Calculated properties

At the DFT-r2SCAN level, InGa3Sn3 (P63/m) shows an interband imaginary permittivity ε″ at 0.5 eV of 349, an interband imaginary permittivity ε″ at 0.75 eV of 160, an interband imaginary permittivity ε″ at 1 eV of 89, an interband imaginary permittivity ε″ at 1.25 eV of 56, an interband imaginary permittivity ε″ at 1.5 eV of 40 and an interband imaginary permittivity ε″ at 2 eV of 19. According to MS0, Fe₂P₂N₃Br₃ (P1) has a largest local magnetic moment (spin contribution) of 3.389 Bohr magnetons. According to DFT-r2SCAN, Zr₂Cu₂Sn (Cmmm) has a L* of 77, a redness (a*) of 0.00, a CIELAB yellow-blue coordinate b* of 1 and a C* value in CIELAB color space of 1. At the DFT-r2SCAN level, V4RuGa (P4/mmm) shows a ΔHf of -0.28 eV/atom. According to DFT-r2SCAN, the Bᵢ defect in GaTi₃N₂ (P6₃/mmc) has a binding energy (BE) of one additional B atom of -0.87 eV, a ΔV_rel(B_i) of -0.4 Å3 and a change in the cell's net magnetic moment due to a single boron interstitial of 0.00 Bohr magnetons. According to DFT-r2SCAN, Co₅PdS₈ (F4̄3m) has a principal EFG component Vzz at the Pd site of 0.00 ×10²¹ V/m². At the r2SCAN+rVV10 level, the (110) face of In₂SiPo (I4̄2d) shows a surface ionization potential (IP) of 4.77 eV. At the r2SCAN+SOC level, LaFeCo3B (P6/mmm) shows a local orbital moment on Fe for spin quantisation along the c axis of 0.031 Bohr magnetons, a local orbital moment on Co for spin quantisation along the c axis of 0.050 Bohr magnetons and an orbital contribution to the Co magnetic moment with spins oriented along the a axis of 0.048 Bohr magnetons.